Mo2CeTlO8 (space group P-3m1)
functional: r2SCAN+U
unit cell volume: 247.0 Å³
number of formula units Z: 1

lithium strontium orthosilicate (space group P3_121)
functional: r2SCAN+rVV10
unit cell volume: 267.8 Å³
number of atoms in the cell: 24
volume per atom: 11.16 Å³

BiNaRbKF6 (space group F-43m)
functional: GGA-PBEsol
unit cell volume: 721.4 Å³
number of formula units Z: 4
volume per atom: 18.04 Å³

Hf6N (space group P-31m)
functional: r2SCAN+rVV10
unit cell volume: 136.2 Å³
number of atoms in the cell: 7

HgCd2SeTe2 (space group P1)
functional: SCAN+rVV10
unit cell volume (Z = 1): 193.0 Å³
volume per atom: 32.17 Å³

CaY3In8 (space group R3m)
functional: GGA-PBEsol
unit cell volume (hexagonal axes, Z = 3): 889.2 Å³

BiAgLi2 (space group F-43m)
functional: HSE
unit cell volume (Z = 4): 313.3 Å³

Os2SrO6 (space group P-31m)
functional: SevenNet-l3i5 (machine-learned potential)
unit cell volume (Z = 1): 129.5 Å³

Al5CuTh3 (space group P-62m)
functional: r²SCAN
unit cell volume: 206.9 Å³
number of formula units Z: 1

wurtzite magnesium sulfide
functional: HSE
unit cell volume: 90.75 Å³
number of formula units Z: 2

Co2IrMo (space group Amm2)
functional: MACE-MPA-0 (machine-learned potential)
unit cell volume (16 atoms): 204.2 Å³

Cu2ScSi2 (space group I4/mmm)
functional: LDA
unit cell volume: 139.3 Å³
number of formula units Z: 2

In4MgSe7 (space group P2_1)
functional: HSEsol
unit cell volume (Z = 2): 679.0 Å³

Ga2Y2Se (space group C2/m)
functional: GGA-PBEsol
unit cell volume (10 atoms): 215.1 Å³
volume per atom: 21.51 Å³

ordered AcTe0.5Se0.5 (space group I4_1/amd)
functional: r2SCAN+rVV10
unit cell volume: 546.7 Å³
number of atoms in the cell: 16

niobium carbide (space group R3m)
functional: rev-vdW-DF2
unit cell volume (hexagonal axes, Z = 6): 155.2 Å³
volume per atom: 12.93 Å³